Simulation summary

[r²SCAN] Na2BiNpO6 (P21/c): distance to the next conduction band = 0.00 eV, hole mass = 1.5 m_e, hole density of states mass = 1.5 m_e, effective density of valence states at 300 K = 4.6e+19 per cm³, distance to the next valence band = 0.37 eV